Simulation summary

Formula	Symmetry	Theory	Result
InGa8	I4/mmm	DFT (r2SCAN)	energy above hull 137 meV/atom; cohesive energy 2.65 eV/atom; states at Fermi level 0.33 per eV per atom; unenhanced Sommerfeld coefficient 6.93 mJ/(mol K²); density 6.59 g/cm³
monoclinic Sr2RhHfO6	C2/m	DFT (r2SCAN)	energy above hull 0.0 meV/atom; cohesive energy 6.00 eV/atom; states at Fermi level 0.38 per eV per atom; unenhanced Sommerfeld coefficient 9.0 mJ/(mol K²); density 7.16 g/cm³; formation energy with spin-orbit coupling -2.753 eV/atom